Computed values

formula	space group	case	method	remark	result
hexagonal PbBi	#187	-	r²SCAN	-	average volume per atom 31 Å³ per atom
cubic ordered Hf<sub>0.5</sub>Zr<sub>0.5</sub>Ru	#225	(100) slab	r²SCAN	-	work function 3.3 eV
CaZn3Sn4O12	Im-3	-	r²SCAN shifted to the HSE06 gap	-	threshold energy for direct absorption of 10 per micrometer 4.66 eV; linear absorption coefficient (direct transitions, 589 nm) 0.00 per μm; η<sub>max</sub> of an ideal 0.5 μm thick solar cell (direct transitions only) 0.6 %
rhombohedral SrAl<sub>2</sub>Sb<sub>2</sub>	#166	-	r²SCAN with spin–orbit coupling	The undoped crystal's own electrons and holes change the coefficient by 10 μV/K or more up to 10¹⁸ per cm³ at 300 K, up to 10¹⁹ at 600 K and up to 10¹⁹ at 900 K, and the second set's often at heavier doping and lower temperature too. Those values, of which some even have their sign reversed, hang on the gap, and on giving electrons and holes the same relaxation time. r2SCAN usually makes a gap too narrow. HSE06 gives these bands a gap of 0.29 eV	S<sub>undoped</sub>(600 K) -43 μV K⁻¹; S<sub>undoped</sub>(900 K) -54 μV K⁻¹
rhombohedral RbYO<sub>2</sub>	#166	Y-on-Rb antisite defect (Y<sub>Rb</sub>), under the most favorable growth conditions for the defect	r²SCAN with HSE06 band edges	further charges may be stable	formation energy (charge +2, Fermi level at VBM) -4.41 eV; formation energy (charge +1, Fermi level at VBM) -0.17 eV; formation energy (charge 0, Fermi level at VBM) 4.93 eV
tetragonal CrPd<sub>12</sub>Ag<sub>3</sub>	#123	-	r²SCAN	-	EFG V<sub>zz</sub> (Cr) 1.35 ×10²¹ V/m²; EFG asymmetry parameter η at the Cr site 0.00; magnitude of the Cr quadrupole coupling constant 4.90 MHz; frequency of the uppermost Cr NQR line 2.45 MHz
cubic K<sub>2</sub>TcCl<sub>6</sub>	#225	-	r²SCAN with spin–orbit coupling	-	MAE 0.024 meV per magnetic atom
orthorhombic Ba<sub>2</sub>InSbSe<sub>5</sub>	#36	-	r²SCAN+rVV10 with HSE06 band edges	By its imaginary polar vibration the perfect crystal would distort at 0 K, and these numbers are for the undistorted form	E<sub>C</sub> − E<sub>F</sub> at the n-type dopability limit 0.36 eV
tetragonal Sr<sub>2</sub>Pt<sub>3</sub>GaSn<sub>4</sub>	#115	-	r²SCAN	-	average volume per atom 23 Å³ per atom
tetragonal RuAuZn<sub>2</sub>	#123	-	r²SCAN	-	density of states within about 0.2 eV of the Fermi energy 0.358 states/eV per atom; Fermi velocity averaged over the Fermi surface 5.714 10⁵ m/s; directionally averaged bare plasma frequency 5.120 eV; ab-plane unscreened plasma frequency 5.568 eV; c-axis Drude plasma frequency 4.079 eV; ρ<sub>0λ</sub> averaged over transport directions 12.15 10⁻¹⁶ Ω m²
MnSnO3	R-3c	-	r²SCAN+U shifted to the HSE06 gap	-	calculated absorption onset relative to the band gap 0.35 eV; threshold energy for direct absorption of 10 per micrometer 4.79 eV; linear absorption coefficient (direct transitions, 589 nm) 0.00 per μm; η<sub>max</sub> of an ideal 0.5 μm thick solar cell (direct transitions only) 5.4 %
tetragonal BaMg<sub>9</sub>Zn<sub>2</sub>	#141	-	r²SCAN	-	occupation n_5p per Ba atom 6.0; centroid of the occupied Ba 5p PDOS (E<sub>F</sub> = 0) -13.95 eV; occupation n_3d per Zn atom 10; centroid of the occupied Zn 3d PDOS (E<sub>F</sub> = 0) -7.41 eV
triclinic C<sub>10</sub>H<sub>12</sub>ClNO<sub>3</sub>S	#2	-	r²SCAN+rVV10	-	formation enthalpy -0.3 eV per atom
Pnma LaAsTe(001) on Fm-3m RbI(100)	-	-	r²SCAN+rVV10 with HSE06 band edges	-	E<sub>v</sub>(LaAsTe) - E<sub>v</sub>(RbI) 2.47 eV; E<sub>c</sub>(LaAsTe) - E<sub>c</sub>(RbI) -1.68 eV
monoclinic SrLa<sub>2</sub>TeO<sub>7</sub>	#14	-	r²SCAN	-	avg. Bader vol. (Sr) 17.1 Å³; avg. Bader vol. (La) 17.9 Å³; avg. Bader vol. (Te) 8.5 Å³; avg. Bader vol. (O) 13.9 Å³
monoclinic Pb<sub>2</sub>TeO<sub>5</sub>	#15	-	r²SCAN	-	B/G 2.28; longitudinal sound velocity 3.83 km s⁻¹; transverse acoustic velocity 2.01 km s⁻¹; average sound speed v<sub>avg</sub> 2.25 km s⁻¹; Θ<sub>D</sub> 273 K; minimal lattice thermal conductivity (k<sub>min</sub>) 0.72 W/m·K